DFT results

YCo$_3$NiSn$_6$ in Cm, monoclinic / r²SCAN / average distance d$_{avg}$ from Co to the 8 nearest atoms 2.618 Å / average distance d$_{avg}$ from Ni to the 8 nearest atoms 2.633 Å